First-principles data

BiCrO4 (Fddd) by hybrid DFT (HSE06) -> computed band gap 1.51 eV
Mg5N4Zn (Pmmn, no. 59) by DFT (r2SCAN) -> r2SCAN gap without the coupling 1.42 eV
rock-salt MgSe (Fm-3m) by r2SCAN+rVV10 -> lattice thermal conductivity along a at 300 K by the Boltzmann equation in r2SCAN 12.14 W/(m K), lattice thermal conductivity along b at 300 K by the Boltzmann equation in r2SCAN 12.14 W/(m K), lattice thermal conductivity along c at 300 K by the Boltzmann equation in r2SCAN 12.14 W/(m K), free path beyond which half of the heat is carried at 300 K by the Boltzmann equation in r2SCAN 102.6 nm, mean lattice thermal conductivity with one isotope of each element at 300 K by the Boltzmann equation in r2SCAN 12.57 W/(m K), share of the heat-carrying phonons' scattering that is by four-phonon collisions at 300 K by the Boltzmann equation in r2SCAN 19.5 %
Pb6SSe2Te3 (P1, no. 1), As-for-Te substitution (As_Te) (site 2 of 3), 1-in-6 replacement by DFT (PBEsol) -> lattice constant a 4.358 Å, lattice constant b 7.564 Å, lattice constant c 11.62 Å, mean distance from the doped site to its 6 nearest neighbours 2.980 Å, change in volume per atom -2.726 %
C11H18O3 (P21, no. 4) by r2SCAN + SOC -> valence spin splitting 0.00 meV, conduction spin splitting 0.00 meV
cubic scandium sesquioxide (Ia-3, no. 206), Zr-for-Sc substitution (Zr_Sc) by DFT (r2SCAN) -> transition level above valence band (+1/-1) 4.38 eV
BPt6Sc2 (R-3m, no. 166) by DFT (r2SCAN) -> electrons per atom (filled shells, Sc 3d) 1.7, band centre from the Fermi level (filled shells, Sc 3d) -3.83 eV, electrons per atom (filled shells, Pt 5d) 9.0, band centre from the Fermi level (filled shells, Pt 5d) -4.17 eV, electrons per atom (filled shells, B 2p) 2.6, band centre from the Fermi level (filled shells, B 2p) -6.16 eV
CeSbTe (Pnma, no. 62) by r2SCAN+rVV10 -> band centre from the Fermi level (filled shells, Sb 5p) -2.68 eV, electrons per atom (filled shells, Te 5s) 1.7, band centre from the Fermi level (filled shells, Te 5s) -10.77 eV, electrons per atom (filled shells, Te 5p) 4.4, band centre from the Fermi level (filled shells, Te 5p) -2.42 eV
BiIr2SbTi2 (Pm, no. 6) by DFT (r2SCAN) -> electron density of states mass 1.3 m_e, effective density of conduction states at 300 K 3.9e+19 per cm³, distance to the next conduction band 0.01 eV, hole mass 0.93 m_e, hole density of states mass 2.4 m_e, effective density of valence states at 300 K 9.1e+19 per cm³
Ge3NbTi4 (P-31m, no. 162) by DFT (r2SCAN) -> volume 16.4 Å³/atom
Fe3MnPd (I4mm, no. 107) by LDA (VWN) -> density of states within about 0.2 eV of the Fermi level 1.350 states/eV per atom, spin polarisation near the Fermi level -10.09 %, largest spin moment on one atom 2.961 μB
lithium calcium orthosilicate (Li2CaSiO4) (I-42m, no. 121) by GW (G₀W₀@r2SCAN) -> computed band gap 8.62 eV